Sr2CoPd3Ge4 (P-4m2) by PET-OMat-S (machine-learned potential) → unit cell volume 197.2 Å³, number of atoms in the cell 10